DFT results

[HSE06] glassy O-La-Hf (18.2 at.% La and 18.2 at.% Hf, balance O), point defect Mo(Hf) (remark: this method failed its lab check; a learned potential made the glass): standard deviation over sites of the transition level above valence band (+2/+1) = 0.19 eV, standard deviation over sites of the transition level above valence band (+1/0) = 0.28 eV, standard deviation over sites of the transition level above valence band (0/-1) = 0.29 eV
[HSE06] amorphous HfAl2O5, Si on Al's site (remark: this method failed its lab check; a learned potential made the glass; the carrier often lies away from the defect): standard deviation over sites of the transition level above valence band (+1/0) = 0.18 eV
[HSE06] amorphous Al2O3, S on O's site (remark: this method failed its lab check; a learned potential made the glass): standard deviation over sites of the transition level above valence band (+2/+1) = 0.46 eV, standard deviation over sites of the transition level above valence band (+1/0) = 0.29 eV, standard deviation over sites of the transition level above valence band (+2/0) = 0.34 eV